Simulation summary

DFT-r2SCAN gives Ge3Si5 [R3m] a unit cell volume (hexagonal axes) of 505.2 Å³, a number of atoms in the cell of 24 and a volume per atom of 21.05 Å³.
DFT-PBEsol predicts that TiSi2O6 [C2/c] has a unit-cell volume (Z = 4) of 422.3 Å³ and a volume per atom of 11.73 Å³.
DFT-PBE predicts that Li4AgCl5 [I4/mmm] has a unit cell volume of 373.5 Å³ and a number of formula units Z of 2.
MACE-MPA-0 (machine-learned potential) gives Zn4TeS3 [P-43m] a unit cell volume of 180.6 Å³ and a number of formula units Z of 1.
optB86b-vdW gives boron subphosphide [R-3m] a volume of the conventional unit cell (hexagonal axes) of 368.3 Å³ and a number of atoms in the cell of 42.
r2SCAN+rVV10 predicts that PbBiAsTe [R3m] has a cell volume V (hexagonal axes, 12 atoms) of 369.5 Å³.
PET-MAD-S 1.6 (machine-learned potential) gives silica [Ibam] a unit-cell volume of 465.9 Å³ and a number of atoms in the cell of 36.
PET-OMat-S (machine-learned potential) predicts that GaAl3N2As2 [Cmm2] has a unit-cell volume of 261.0 Å³, a number of formula units Z of 2 and a volume per atom of 16.31 Å³.